Simulation summary

Ta5W2Os2 in C2/m; DFT-PBE; unit cell volume (Z = 2) 301.7 Å³; volume per atom 16.76 Å³
LiBaOH in P4/nmm; DFT-r2SCAN; unit cell volume 116.8 Å³; number of formula units Z 2
S in Cmcm; PET-OMAD-S+D3(BJ) (machine-learned potential); unit cell volume (8 atoms) 165.8 Å³
AlTe in Fm3̄m; DFT-r2SCAN; unit cell volume 199.1 Å³; number of atoms in the cell 8; volume per atom 24.88 Å³
Sc₄In₂O₉ in P1̄; r2SCAN+rVV10; unit cell volume 358.5 Å³; number of atoms in the cell 30; volume per atom 11.95 Å³
Pb₄Sb₂S₅Te₂ in R3̄m; r2SCAN+rVV10; unit cell volume (hexagonal axes, Z = 3) 1081 Å³
LiGdAg₈Cd₂Sn₄Se₈S₈ in C2; r2SCAN+rVV10; unit cell volume 1651 Å³; number of atoms in the cell 64
RuGaSb in F4̄3m; DFT-PBEsol; unit cell volume 226.9 Å³; number of atoms in the cell 12
Co₂MnSiO₆ in P2/c; r2SCAN+U; unit cell volume (40 atoms) 424.0 Å³; volume per atom 10.60 Å³
Ga₂NAs in P4̄m2; DFT-PBEsol; unit cell volume (Z = 1) 65.62 Å³; volume per atom 16.41 Å³
CaCdAgIn in F-43m; DFT-PBEsol; unit cell volume (16 atoms) 348.8 Å³
MgNi2O3(O2) in Cmcm; r2SCAN+U; unit cell volume 421.4 Å³; number of formula units Z 4
Cd2SeS in P-4m2; PBEsol+D3(BJ); unit cell volume 101.9 Å³; number of atoms in the cell 4; volume per atom 25.49 Å³
InAl₄Sb₅ in Cm; DFT-PBEsol; unit cell volume 603.1 Å³; number of formula units Z 2
ordered Cs₀.₇₅Li₀.₂₅Pb in Cmcm; DFT-PBE; unit cell volume 1423 Å³; number of atoms in the cell 32
AlB2-type NbB₂; DFT (LDA); unit cell volume 26.81 Å³; number of formula units Z 1
CaPd₄O₈ in R3̄m; DFT-PBEsol; unit cell volume (hexagonal axes) 542.6 Å³; number of atoms in the cell 39; volume per atom 13.91 Å³
K₂ZnS₂O₆ in R3̄m; DFT-PBE; unit cell volume (hexagonal axes) 478.8 Å³; number of formula units Z 3
Sn₂SbTe₂ in R3̄m; r2SCAN+rVV10; unit cell volume (hexagonal axes, 30 atoms) 969.6 Å³
Sc₄S in R3̄m; DFT-r2SCAN; unit cell volume (hexagonal axes, Z = 3) 342.5 Å³
rhombohedral perovskite KNbO₃; DFT-r2SCAN; unit cell volume (hexagonal axes, Z = 3) 195.2 Å³
Al₄As₃Sb in P3m1; GFN1-xTB (tight binding); unit cell volume 180.3 Å³; number of formula units Z 1; volume per atom 22.53 Å³
GeSi₃ in Pmmn; DFT-PBEsol; unit cell volume 166.1 Å³; number of formula units Z 2; volume per atom 20.76 Å³
ZnY₃N in Pmmm; optPBE-vdW; unit cell volume 109.6 Å³; number of formula units Z 1; volume per atom 21.92 Å³